DFT results

At the PET-MAD-S 1.6 (machine-learned potential) level, Sc$_2$B (Fd$\bar{3}$m, No. 227) shows a volume of the unit cell (Z = 16) of 971.7 Å³ and a volume per atom of 20.24 Å³.